DFT (PBE) gives SnGeO3 (space group C2/c) a unit cell volume of 616.8 Å³ and a number of atoms in the cell of 40. PET-OMAD-S (machine-learned potential) gives MoAlSi (space group Fdd2) a volume of the unit cell (24 atoms) of 336.4 Å³ and a volume per atom of 14.02 Å³. r2SCAN+rVV10 gives Sb2TeSe (space group P3m1) a cell volume of 362.6 Å³ and a number of formula units Z of 3. PET-OMAD-S (machine-learned potential) predicts that rock-salt sodium fluoride (space group Fm-3m) has a volume of the conventional unit cell of 100.4 Å³ and a number of formula units Z of 4. HSE06+D3 gives GeI3 (space group R-3) a volume of the unit cell (hexagonal axes) of 1119 Å³ and a number of formula units Z of 6. rev-vdW-DF2 predicts that SrCaCu2Si2 (space group P4mm) has a cell volume of 122.2 Å³ and a number of atoms in the cell of 6. r2SCAN meta-GGA gives TaNi2Ir (space group Cmcm) a unit cell volume of 208.2 Å³ and a number of formula units Z of 4. vdW-DF-cx gives Na5Ca2LaN2 (space group P3m1) a unit cell volume of 582.6 Å³ and a number of formula units Z of 2. HSE06+D3 gives wurtzite AlAs (space group P63mc) a unit cell volume (4 atoms) of 88.60 Å³. PET-OMat-S (machine-learned potential) predicts that ZrNi2In3 (space group P6/mmm) has a unit cell volume of 112.8 Å³ and a number of formula units Z of 1. vdW-DF3-opt2 predicts that Ti3S2Te4 (space group P3m1) has a unit-cell volume (9 atoms) of 218.3 Å³. DFT-LDA gives InBi2 (space group P6/mmm) a unit cell volume of 88.59 Å³ and a number of formula units Z of 1. DFT (PBEsol) predicts that ScAlN2 (space group I41/amd) has a unit cell volume (16 atoms) of 158.4 Å³ and a volume per atom of 9.901 Å³. MS0 predicts that HfTiN (space group Cmmm) has a conventional cell volume (12 atoms) of 164.7 Å³. r2SCAN meta-GGA predicts that AgBiO(AsO4) (space group C2/c) has a unit cell volume (32 atoms) of 478.4 Å³. r2SCAN meta-GGA gives Fe2PtGa (space group P4/mmm) a cell volume V (Z = 1) of 53.68 Å³ and a volume per atom of 13.42 Å³. DFT (PBEsol) gives Hf4Ru2NiGa (space group R-3m) a volume of the unit cell (hexagonal axes, Z = 3) of 402.8 Å³. DFT (PBEsol) gives MoRh2Zn (space group I4/mmm) a conventional cell volume (8 atoms) of 110.3 Å³. r2SCAN meta-GGA gives Y2Co5Sb2 (space group P4/mmm) (remark: doubtful) a cell volume V (Z = 1) of 158.1 Å³. mBEEF gives Sr2Ag2SiGe (space group P4mm) a unit cell volume of 148.8 Å³ and a number of atoms in the cell of 6. r2SCAN+rVV10 gives CsKAu2Se2 (space group Amm2) a cell volume of 386.9 Å³, a number of formula units Z of 2 and a volume per atom of 32.24 Å³. PET-OMAD-S (machine-learned potential) gives YSc2GaN4 (space group I4/mmm) a unit-cell volume (Z = 2) of 186.5 Å³. HSE06 hybrid DFT predicts that BeAg2SnTe2S2 (space group C2) has a volume of the unit cell of 409.0 Å³, a number of atoms in the cell of 16 and a volume per atom of 25.56 Å³. PET-OMAD-S (machine-learned potential) predicts that CdZnS2 (space group P3m1) has a conventional cell volume of 87.59 Å³ and a number of formula units Z of 1.